hexagonal Ti$_{4}$SnSiN$_{2}$ (space group P$\bar{6}$m2, No. 187) was studied in hybrid DFT (HSE06), where its cell volume V equals 104.4 Å³, its number of formula units Z equals 1 and its volume per atom equals 13.05 Å³.
Within DFT (r2SCAN), rhombohedral Mg$_{24}$Pt$_{16}$Zn$_{9}$ (space group R3m, No. 160) is found to have a cell volume (hexagonal axes, Z = 3) of 2506 Å³ and a volume per atom of 17.05 Å³.
Within B3LYP, CaTiO3 (space group R-3) is found to have a unit cell volume (hexagonal axes, Z = 6) of 370.8 Å³.
Within hybrid DFT (HSE06), BaZnSi (space group P-6m2) is found to have a conventional cell volume (3 atoms) of 81.00 Å³ and a volume per atom of 27.00 Å³.
Within vdW-DF-cx, orthorhombic CuSe$_{2}$ (space group Pnnm, No. 58) is found to have a unit-cell volume (Z = 2) of 115.0 Å³ and a volume per atom of 19.16 Å³.
Within r²SCAN+D4, tetragonal LuOF (space group P4/nmm, No. 129) is found to have a volume of the conventional unit cell (Z = 2) of 75.30 Å³.
Within DFT (r2SCAN), rhombohedral Ca$_{3}$Ni$_{7}$Ge$_{2}$ (space group R$\bar{3}$m, No. 166) is found to have a cell volume (hexagonal axes, Z = 3) of 541.8 Å³.
cubic Be$_{4}$P$_{6}$N$_{12}$Se (space group I$\bar{4}$3m, No. 217) was studied in DFT (r2SCAN), where its volume of the unit cell (Z = 2) equals 483.5 Å³ and its volume per atom equals 10.51 Å³.